We ran r²SCAN on Ba3Sr5Si16 (Pm) and found that its volume of the conventional unit cell (24 atoms) is 650.4 Å³ and its volume per atom is 27.10 Å³.
When Ta2V3Nb (R-3m) is calculated with r²SCAN, the volume of the conventional unit cell (hexagonal axes) is 284.3 Å³ and the number of formula units Z is 3.
When W6Mo (R-3) is calculated with r²SCAN, the volume of the unit cell (hexagonal axes, 21 atoms) is 332.8 Å³ and the volume per atom is 15.85 Å³.
When Ni$_{2}$SrGe$_{2}$ (I4/mmm) is calculated with HSE06, the conventional cell volume (Z = 2) is 179.3 Å³ and the volume per atom is 17.93 Å³.
We ran LDA on chalcopyrite InLiTe$_{2}$ and found that its unit cell volume is 496.9 Å³ and its number of atoms in the cell is 16.
When KIrTeSe (C2/m) is calculated with PBEsol, the unit cell volume (Z = 4) is 400.0 Å³ and the volume per atom is 25.00 Å³.
We ran rigid-ion Morse (force field) on TiSiO$_{4}$ (P$\bar{6}$m2) and found that its cell volume (Z = 2) is 240.1 Å³.
We ran SevenNet-0 (machine-learned potential) on ordered Sc$_{0.5}$Al$_{0.5}$N (C2/m) and found that its unit cell volume is 162.4 Å³, its number of atoms in the cell is 16 and its volume per atom is 10.15 Å³.
We ran r²SCAN on Sc3Zr2S4 (P-3m1) and found that its volume of the conventional unit cell (Z = 1) is 167.0 Å³ and its volume per atom is 18.55 Å³.
We ran r²SCAN on white tin (Sn) and found that its cell volume is 110.4 Å³ and its number of atoms in the cell is 4.
We ran PET-OMat-S (machine-learned potential) on Sn$_{8}$PdPt (C222) and found that its volume of the unit cell (Z = 2) is 497.7 Å³.
When KNa2Pb2Cl8 (P-1) is calculated with PET-MAD-S 1.6 (machine-learned potential), the unit cell volume (Z = 1) is 399.3 Å³.